First-principles data

Within r2SCAN, ScZr (space group C2/m) is found to have a total magnetic moment of 0.00 μB/formula unit.

Within revPBE, Co₃PdFe₂ (space group P3m1) (remark: another spin order may be lower) is found to have a total magnetic moment of 10.90 μB/formula unit.

Li₂CaHfO₄ (space group P2/c) was studied in r2SCAN, where its total magnetic moment equals 0.00 μB/formula unit.

SrMnTeO6 (space group P312) was studied in r2SCAN+U, where its total magnetic moment equals 0.00 μB/formula unit.

NiAs-type TiSb (space group P63/mmc) was studied in r2SCAN+rVV10 (remark: the magnetic order is undecided), where its total magnetic moment equals 0.00 μB/formula unit.

CaCu3Ga2 (space group P6/mmm) was studied in r2SCAN, where its total magnetic moment equals 0.00 μB/formula unit.

Within PBE, Hg₂MnReO₆ (space group Fm3̄m) (remark: not the ground state) is found to have a total magnetic moment of 4.00 μB/formula unit.

Within r2SCAN, Cr8ZnAl3 (space group P4/mmm) is found to have a total magnetic moment of 0.00 μB/formula unit.